Computed values

- DyCoGe (Pnma): r2SCAN+DMFT at 600 K with a fixed double counting (remark: 4f levels left out) magnetic-ion share of the DMFT DOS at the gap edge where that share is smaller (0 if gapless or if a wide band sets the gap) 0.00 %, electronic heat capacity coefficient by DMFT 6.6 mJ/(mol K²)
- Ti3Ta2B6 (Cmmm): DFT-r2SCAN formation energy relative to the convex hull 2 meV/atom, cohesive energy Ec 7.07 eV per atom, electronic DOS g(EF) 0.28 per eV per atom, γ_bare 7.3 mJ/(mol K²), density ρ 8.41 g/cm^3, E_form (SOC) -0.965 eV per atom
- FeBe3 (P4/mmm), +0.8% uniaxial strain along [110]: PBEsol+DMFT (remark: not the ground state) γel 22.056 mJ/(mol K²)
- rhombohedral Cr8FeS16Zn3 (R3m, no. 160): DFT-r2SCAN constant-volume heat capacity at 50 K 90 J/(mol K), constant-volume heat capacity at 100 K 291 J/(mol K), constant-volume heat capacity at 200 K 529 J/(mol K), constant-volume heat capacity at 298 K 613 J/(mol K), constant-volume heat capacity at 600 K 675 J/(mol K), constant-volume heat capacity at 1000 K 689 J/(mol K)
- cubic CoTi (Pm-3m, no. 221): PBEsol+DMFT γel 9.496 mJ/(mol K²)
- hexagonal BSn3Zr5 (P6_3/mcm, no. 193): DFT-r2SCAN vibrational contribution to the entropy at 50 K 25.2 J/(mol K), vibrational contribution to the entropy at 100 K 93.6 J/(mol K), vibrational contribution to the entropy at 200 K 209.7 J/(mol K), vibrational contribution to the entropy at 298 K 288.9 J/(mol K), vibrational contribution to the entropy at 600 K 438.3 J/(mol K), vibrational contribution to the entropy at 1000 K 551.7 J/(mol K)
- orthorhombic CaCuSi3Sr (Fmmm, no. 69): DFT-r2SCAN formation energy relative to the convex hull 14 meV/atom, cohesive energy Ec 4.17 eV per atom, electronic DOS g(EF) 0.13 per eV per atom, γ_bare 1.86 mJ/(mol K²), density ρ 3.55 g/cm^3
- tetragonal Hf3PtRu2 (P4/mmm, no. 123): DFT-r2SCAN formation energy relative to the convex hull 103 meV/atom, cohesive energy Ec 7.11 eV per atom, electronic DOS g(EF) 0.58 per eV per atom, γ_bare 8.16 mJ/(mol K²), density ρ 14.91 g/cm^3, E_form (SOC) -0.883 eV per atom
- RbK2Zn2F7 (I4/mmm): DFT-r2SCAN constant-volume heat capacity at 50 K 68 J/(mol K), constant-volume heat capacity at 100 K 164 J/(mol K), constant-volume heat capacity at 200 K 246 J/(mol K), constant-volume heat capacity at 298 K 272 J/(mol K), constant-volume heat capacity at 600 K 292 J/(mol K), constant-volume heat capacity at 1000 K 296 J/(mol K)
- rhombohedral N8Ti3Y5 (R-3m, no. 166), C2/m order with 50% unlike pairs: PBEsol+DMFT γel 13.62 mJ/(mol K²)
- tetragonal IrTi (P4/mmm, no. 123), -1.6% uniaxial strain along [110]: PBEsol+DMFT γel 5.578 mJ/(mol K²)
- monoclinic Mg2O8Pd3 (C2/m, no. 12): DFT-r2SCAN constant-volume heat capacity at 50 K 21 J/(mol K), constant-volume heat capacity at 100 K 70 J/(mol K), constant-volume heat capacity at 200 K 173 J/(mol K), constant-volume heat capacity at 298 K 234 J/(mol K), constant-volume heat capacity at 600 K 296 J/(mol K), constant-volume heat capacity at 1000 K 313 J/(mol K)